First-principles data

At the r2SCAN level, Rh replacing Zr (RhZr) in glassy zirconium-oxygen (33.3 at.% Zr and 66.7 at.% O) (site average, EF − EV = 0, elemental references: fcc Rh, omega-phase Zr) (remark: the same calculation in HSE06 failed its lab check; a learned potential made the glass) shows a formation energy of the defect with charge +1 of 8.62 eV, a formation energy of the defect with charge 0 of 9.39 eV, a formation energy of the defect with charge -1 of 10.82 eV, a formation energy of the defect with charge -2 of 13.59 eV and a formation energy of the defect with charge -3 of 16.77 eV.

According to r2SCAN, C replacing O (CO) in glassy tellurium-oxygen (33.3 at.% Te and 66.7 at.% O) (averaged over sites, EF = E_VBM, chemical potentials from graphite and the O2 molecule) (remark: the same calculation in HSE06 failed its lab check; a learned potential made the glass) has a formation energy of the defect with charge +2 of -0.31 eV, a formation energy of the defect with charge +1 of 1.68 eV, a formation energy of the defect with charge 0 of 2.99 eV, a formation energy of the defect with charge -1 of 4.98 eV and a formation energy of the defect with charge -2 of 6.61 eV.

According to r2SCAN, Br replacing O (BrO) in glassy tin-oxygen (33.3 at.% Sn and 66.7 at.% O) (averaged over sites, EF = E_VBM, μ referenced to solid Br2 and molecular O2) (remark: the same calculation in HSE06 failed its lab check; a learned potential made the glass) has a formation energy of the defect with charge +1 of 2.20 eV.

At the RPA+ on r2SCAN's orbitals level, a Schottky defect pair in NaF (rock-salt) shows a formation energy for non-interacting defects with full formal charges of 3.06 eV.

According to r2SCAN, substitutional gadolinium on the germanium site in glassy germanium-oxygen (33.3 at.% Ge and 66.7 at.% O) (site-averaged, EF at VBM, referenced to hcp Gd and elemental Ge) (remark: the same calculation in HSE06 failed its lab check; a learned potential made the glass) has a formation energy of the defect with charge 0 of -2.26 eV and a formation energy of the defect with charge -1 of -0.90 eV.

At the HSE06 level, N vacancy in amorphous AlN (mean over sites, Fermi level at the valence band's top, against N2 molecules) (remark: this method failed its lab check in oxides; a learned potential made the glass) shows a formation energy of the defect with charge +3 of -1.07 eV, a formation energy of the defect with charge +2 of 0.16 eV, a formation energy of the defect with charge +1 of 1.19 eV and a formation energy of the defect with charge 0 of 4.09 eV.

According to HSE06, O on the N site (ON) in glassy silicon-nitrogen-oxygen (36.4 at.% Si, 18.2 at.% N and 45.5 at.% O) (arithmetic mean over sites, Fermi level at EV, with respect to molecular O2 and molecular N2) (remark: this method failed its lab check in oxides; a learned potential made the glass; HSE06 spreads holes too much in silica; a lower structure may be missing; the carrier often lies away from the defect) has a formation energy of the defect with charge -1 of 2.53 eV.